* Ge2 Te5 (space group C2/m): PET-MAD-S 1.6 (machine-learned potential) unit cell volume 469.4 Å³, number of atoms in the cell 14
* Ag1 Lu1 Pd2 (space group P4/mmm): PET-OMat-S (machine-learned potential) unit cell volume (4 atoms) 70.24 Å³, volume per atom 17.56 Å³
* Dy4 Os7 Sn6 (space group Im-3m): r²SCAN unit cell volume (Z = 2) 659.6 Å³
* Nb2 Ni1 O6 (space group Pbcn): MS2 unit-cell volume 398.9 Å³, number of formula units Z 4
* Ca1 Mg1 (space group Pm-3m): MEAM (force field) unit cell volume 60.71 Å³, number of formula units Z 1
* Hf1 N4 Ta4 Zr3 (space group I4mm): MACE-MPA-0 (machine-learned potential) unit cell volume 340.5 Å³, number of formula units Z 2
* HgIn$_{2}$S$_{4}$ thiospinel: vdW-DF-cx unit cell volume 1299 Å³, number of atoms in the cell 56
* Co1 Ge1 Pt1 (space group P3m1): r²SCAN (remark: doubtful: it relaxed to a cell whose proportions differ from the given one's by over 8%) unit cell volume 85.73 Å³, number of atoms in the cell 6, volume per atom 14.29 Å³
* NaCrS2 (space group Fd-3m): r2SCAN+rVV10 volume of the conventional unit cell (64 atoms) 1109 Å³, volume per atom 17.33 Å³
* Al12 La4 Rh1 (space group Im-3m): r²SCAN conventional cell volume (34 atoms) 708.2 Å³
* Ge1 Hf2 Ni9 (space group P4/mmm): r²SCAN cell volume (Z = 2) 289.7 Å³
* Cd5 S1 Se3 Te1 (space group R3m): vdW-DF3-opt1 cell volume (hexagonal axes, 30 atoms) 869.4 Å³
* Hf8 In1 Sb4 Si8 Te4 (space group Cmmm): r2SCAN+rVV10 cell volume (50 atoms) 1082 Å³
* Co2 Gd1 Ge2 (space group I4/mmm): r²SCAN cell volume (Z = 2) 157.2 Å³, volume per atom 15.72 Å³
* Nb2 O9 Pb4 (space group P-3m1): r²SCAN cell volume (15 atoms) 239.0 Å³
* Ga2 In1 (space group I4/mmm): AM05 volume of the unit cell 123.0 Å³, number of atoms in the cell 6